First-principles data

crystal & space group & system & theory & result \\
\hline
Cs3Al2As3 & No. 11 & - & r2SCAN+rVV10 & electric field gradient (EFG) Vzz at aluminum nuclei -1.85 ×10²¹ V/m²; quadrupole asymmetry parameter for aluminum 0.69; Al quadrupolar coupling constant CQ (absolute value) 6.55 MHz; highest nuclear quadrupole resonance frequency of aluminum 1.82 MHz \\
YTiGe & P4/nmm & - & DFT-r2SCAN & average atomic basin volume of yttrium from Bader analysis 17.4 Å^3; average atomic basin volume of titanium from Bader analysis 14.6 Å^3; average atomic basin volume of germanium from Bader analysis 31.3 Å^3 \\
BaFe(SeO4)2 & No. 2 & at 300 K & r2SCAN+U & cutoff frequency for 50% of the phonon heat transport in 100 nm grains 59 1/cm; cutoff frequency for 90% of the phonon heat transport in 100 nm grains 188 1/cm \\
Rh2Co3Ni & No. 12 & +2% uniaxial strain along [001] & DFT-HSE06 & mean density of states in a window of roughly ±0.2 eV centred on EF 0.315 states/eV per atom; spin polarization near the Fermi level -18.55 %; largest on-site spin moment 2.305 μ_B \\
Rb6ZnCoO5 & No. 8 & - & r2SCAN+U shifted to the HSE06 gap & long-wavelength limit of the optical refractive index n∞ 1.76; high-frequency dielectric constant 3.11; real refractive index (589 nm) 1.83; birefringence Δn at long wavelengths 0.052; birefringence (λ = 589 nm) 0.084; photon energy at which the direct absorption coefficient reaches 1 μm⁻¹ 2.64 eV \\
C16H17NO2 & No. 2 & - & r2SCAN+SOC & SOC-induced valence-band spin splitting 0.00 meV; spin-splitting parameter α of the valence band 0.00 eV Å; conduction-band spin splitting 0.00 meV; linear spin-splitting coefficient of the conduction band 0.00 eV Å \\
PbBe2(BO3)2 & No. 2 & - & DFT-r2SCAN & density of states effective mass for electrons 3.0 mₑ; Nc at 300 K 1.3e+20 per cm³; E_CB2 − E_CB1 1.66 eV; effective hole mass 1.8 mₑ; mdh* 2.9 mₑ; effective density of states in the valence band at 300 K 1.2e+20 per cm³ \\
YScBiTe & No. 160 & - & r2SCAN+rVV10 & width of the hyperbolic region 0.02 eV; average imaginary part of the interband relative permittivity (800–2500 nm) 13 \\